Calculated properties

When Hf₂Zn₃Ga₃ (space group Pmmm) is calculated with DFT-r2SCAN, the N(E_F) with SOC is 0.24 per eV per atom.
We ran r2SCAN with HSE06 band edges on a W interstitial in ScWN₃ (space group R3c) (in equilibrium with the phases into which the crystal would decompose) (remark: further charges may be stable) and found that its defect formation energy at the valence band maximum (q = 0) is 4.37 eV.
When a Se-on-Hg antisite in HgZnSe₂ (space group I4̄2d) (in the growth that favours it most) is calculated with r2SCAN+rVV10 with HSE06 band edges (remark: further charges may be stable), the defect formation energy at the valence band maximum (q = +2) is 1.07 eV, the defect formation energy at the valence band maximum (q = +1) is 1.09 eV and the defect formation energy at the valence band maximum (q = 0) is 1.38 eV.
We ran r2SCAN+rVV10 on BaCuBiP (space group P4/nmm) and found that its formation energy per atom is -0.65 eV/atom.
We ran DFT-r2SCAN on Mg₅Pt (space group P6̄2m) and found that its N(E_F) with SOC is 0.37 per eV per atom and its cohesive energy including spin-orbit coupling is 2.60 eV/atom.
We ran r2SCAN+rVV10 with HSE06 band edges on Tl on Pb's site in α-PbO (space group P4/nmm) (in the growth that favours it most) (remark: further charges may be stable) and found that its defect formation energy at mid-gap is 0.11 eV.
We ran r2SCAN+rVV10 on Y₃AsTe₂ (space group Immm) and found that its mean Y Bader volume is 16.7 Å^3, its mean As Bader volume is 35.0 Å^3 and its mean Te Bader volume is 39.9 Å^3.
When Ca2Au3Ga4Sb (space group P-4m2) is calculated with DFT-r2SCAN, the absorption cross section per unit volume of a small sphere in water from 400 to 700 nm is 16 μm²/μm³ and the absorption cross section per unit volume of a small sphere in water from 700 to 1350 nm is 5.4 μm²/μm³.
We ran DFT-HSE06 on ZrSiO4 (space group I41/amd) and found that its calculated bandgap is 6.45 eV. In experiments on ZrSiO4 (I41/amd), the band gap is 6.5 eV (body-centred tetragonal, approximate experimental value).
When Au₅ZnAl₂ (space group Cmmm) is calculated with DFT (LDA), the electronic density of states near the Fermi level (within about 0.2 eV) is 0.205 states/eV per atom.
We ran DFT-r2SCAN on Ca2Pt4AuGe3 (space group P-4m2) and found that its reflectance at a wavelength of 450 nm is 44 %, its reflectance at a wavelength of 550 nm is 55 %, its reflectance at a wavelength of 633 nm is 62 % and its reflectance at a wavelength of 650 nm is 61 %.
We ran r2SCAN+rVV10 on C15H15NO6S (space group P-1) and found that its V/N is 9.6 Å³/atom.